DFT-r2SCAN predicts that ordered Cd0.5Zn0.5S (space group Cm) has a bulk modulus of 68 GPa.

DFT-r2SCAN gives the Mn_Ir defect (4-fold site) in Ir5VSc2B2 (space group P4/mbm) (1 in every 20 substituted) a density of states within about 0.4 eV of the Fermi level of 0.319 states/eV per atom, a spin polarisation near the Fermi level of 52.82 % and a largest spin moment on one atom of 1.126 μB.

PET-MAD-S 1.6 (machine-learned potential) predicts that the (001) surface of Cd3O2Cl2 (space group P2_1/c) (thickness t = 14.9 Å) has a surface energy of 0.73 J/m².

DFT-r2SCAN gives NpPtMg2O8 (space group Cmmm) a mean Bader basin volume (Mg) of 4.7 Å³, a mean Bader basin volume (Pt) of 11.3 Å³, a mean Bader basin volume (Np) of 14.0 Å³ and a mean Bader basin volume (O) of 13.1 Å³.

DFT-HSE06 predicts that ordered Sn0.5Ge0.5S0.5Te0.5 (space group Cm) has a formation energy of -0.18 eV per atom.

MACE-MPA-0 (machine-learned potential) gives Mo3Ta4 (space group I4/mmm) a shear modulus (Hill average) of 75.25 GPa, a Young's modulus (Hill average) of 205.9 GPa, an elastic constant C11 of 439.6 GPa, an elastic constant C12 of 168.5 GPa, an elastic constant C13 of 171.2 GPa and an elastic constant C33 of 442.7 GPa.

DFT-r2SCAN predicts that In7Sb (space group Fm-3m) has a states at the Fermi level per eV per atom of its element (In 5s) of 0.14, a states at the Fermi level per eV per atom of its element (In 5p) of 0.25, a states at the Fermi level per eV per atom of its element (Sb 5s) of 0.044 and a states at the Fermi level per eV per atom of its element (Sb 5p) of 0.46.

r²SCAN+rVV10 predicts that the Au(001)/TiSi(210) interface has a work of separation of 2.54 J/m², a work of adhesion (at most twice the metal's surface energy) of 2.54 J/m², a contact angle of 35 degrees and a spacing of 1.69 Å.

DFT (LDA) predicts that GaRu2SrAs (space group I4mm) has a volume of 18.3 Å³ per atom.

DFT-r2SCAN gives GdRu4Sn6 (space group I-42m) a formation energy of -0.33 eV per atom.

r²SCAN with HSE06 band edges gives the Ag_Zn defect in pirquitasite (SnZnAg2S4) (space group I-4) (at the chemical potential limit most favorable to the defect) (remark: further charges may be stable) a formation energy with Fermi level at valence band top (charge 0) of 0.44 eV and a formation energy with Fermi level at valence band top (charge -1) of 1.12 eV.

DFT-r2SCAN predicts that a random alloy of AlP0.369As0.631 (space group F-43m) has a formation energy of -0.67 eV per atom.

r²SCAN+rVV10 shifted to the HSE06 gap predicts that K4PoSe (space group P4/mmm) has a calculated onset above band gap of 0.16 eV, an onset of direct absorption at 10 per μm of 3.44 eV, a direct absorption at 589 nm of 0.00 per μm and an efficiency of an ideal solar cell 0.5 μm thick by direct absorption of 10.8 %.

DFT-r2SCAN predicts that WSrN3 (space group P1) has a gap slope with pressure of 21.9 meV/GPa, a calculated gap slope with log volume of -2.26 eV, a calculated least direct gap slope with log volume of -1.45 eV and a hydrostatic bulk modulus of 103 GPa.

r²SCAN+rVV10 predicts that the ZrTe2–1L-WSi2N4 interface has a unrelaxed work of separation of 0.273 J/m², a spacing of 3.524 Å, a work function of the contact of 5.003 eV and a change of vacuum level on adding the sheet of -0.158 eV.

DFT (LDA) predicts that RuZr2N3 (space group P-3m1) (same cell size and shape as Zr2NbN3) has a density of states within about 0.2 eV of the Fermi level of 0.368 states/eV per atom.

r²SCAN with HSE06 band edges gives the C_N defect in ordered In0.5Ga0.5N (space group Pmc2_1) (2a position, fractional coordinates 0, 0.18, 0.6, equilibrated with the crystal's decomposition phases) (remark: further charges may be stable) a formation energy with Fermi level in mid gap of 3.25 eV.

DFT-r2SCAN gives Ca3K2Si3O10 (space group C2/c) a nearest neighbours (Si–O) of 1.59 Å, a nearest neighbours (Ca–O) of 2.25 Å and a nearest neighbours (K–O) of 2.71 Å.

DFT-r2SCAN predicts that PdY2Ca (space group P4/mmm) has a density of states within about 0.4 eV of the Fermi level of 0.958 states/eV per atom.

HISS predicts that TaSe2 (space group R-3m) (+3% equibiaxial strain in (0001), other strain components zero) has a calculated band gap of 0.00 eV. When unstrained TaSe2 (phase not stated) is measured, the band gap is 0 eV (a metal, no gap).

mTASK gives the (100) surface of ordered Mg0.2Cd0.8O (space group I-4) (thickness t = 7.8 Å) a surface ionization energy of 5.11 eV.

N12-SX predicts that Cs2Li3I5 (space group C2/m) has a calculated smallest direct gap of 4.963 eV.

rev-vdW-DF2 gives GaIr7 (space group Fm-3m) a longitudinal speed of sound in a polycrystal of 5.274 km/s, a transverse speed of sound in a polycrystal of 2.954 km/s and an elastic Debye temperature of 403.5 K.

r²SCAN+rVV10 predicts that ThBaNa2Te4 (space group P2/m) has a calculated least direct gap of 1.63 eV and a calculated band gap with spin-orbit coupling of 1.41 eV.

DFT-r2SCAN predicts that InAu2Y (space group P6_3/mmc) has a calculated band gap of 0.00 eV.

DFT-PBEsol gives Ba6NO3F2 (space group C2/m) a density of states within about 0.4 eV of the Fermi level of 0.192 states/eV per atom, a shear modulus (Hill average) of 31.32 GPa, a Young's modulus (Hill average) of 80.75 GPa, a Poisson's ratio (Hill average) of 0.289, a longitudinal speed of sound in a polycrystal of 4.170 km/s and a transverse speed of sound in a polycrystal of 2.271 km/s.

r²SCAN with HSE06 band edges predicts that the Ba_Zn defect in ZnBaAsF (space group P4/nmm) (at the chemical potential limit most favorable to the defect) has a formation energy with Fermi level in mid gap of 3.35 eV.

r²SCAN with spin–orbit coupling predicts that holes in TiPdBa2O6 (space group Fm-3m) (remark: The undoped crystal's own electrons and holes change the coefficient by 10 μV/K or more up to 10¹⁹ per cm³ at 600 K and up to 10²⁰ at 900 K, and the second set's often at heavier doping and lower temperature too. Those values, of which some even have their sign reversed, hang on the gap, and on giving electrons and holes the same relaxation time. r2SCAN usually makes a gap too narrow. HSE06 gives these bands a gap of 2.05 eV) has a Seebeck coefficient at 600 K (doping 1e+18 per cm³) of 227 μV/K, a Seebeck coefficient at 600 K (doping 1e+19 per cm³) of 640 μV/K, a Seebeck coefficient at 600 K (doping 1e+20 per cm³) of 452 μV/K and a Seebeck coefficient at 600 K (doping 1e+21 per cm³) of 259 μV/K.

DFT-r2SCAN predicts that AuPd4Sc (space group Cmmm) has an absorption of a small sphere in water (400 to 700 nm) of 12 μm²/μm³ and an absorption of a small sphere in water (700 to 1350 nm) of 5.0 μm²/μm³.

DFT-HSE06 gives Al2Te3 (space group Cc) a lattice thermal conductivity along a at 300 K by the Boltzmann equation in HSE06 of 2.62 W/(m K), a lattice thermal conductivity along b at 300 K by the Boltzmann equation in HSE06 of 2.33 W/(m K), a lattice thermal conductivity along c at 300 K by the Boltzmann equation in HSE06 of 3.67 W/(m K), a free path beyond which half of the heat is carried at 300 K by the Boltzmann equation in HSE06 of 65.9 nm, a mean lattice thermal conductivity with one isotope of each element at 300 K by the Boltzmann equation in HSE06 of 2.89 W/(m K) and a share of the heat-carrying phonons' scattering that is by four-phonon collisions at 300 K by the Boltzmann equation in HSE06 of 13.7 %.

DFT-PBEsol gives Bi2Sr2Ba (space group P-3m1) a lowest optical phonon at the zone centre (negative if imaginary) of 55.31 cm⁻¹, a mean lattice thermal conductivity at 300 K of 1.224 W/(m K), a lattice thermal conductivity across the c axis at 300 K of 1.277 W/(m K), a lattice thermal conductivity along the c axis at 300 K of 1.117 W/(m K) and a mean lattice thermal conductivity at 300 K with a single isotope of each element of 1.224 W/(m K).

DFT-r2SCAN gives CrAcO4Cl (space group C2/m) an energy above hull of 0.0 meV/atom, a cohesive energy of 5.41 eV/atom, a density of 4.61 g/cm³ and a formation energy with spin-orbit coupling of -2.600 eV/atom.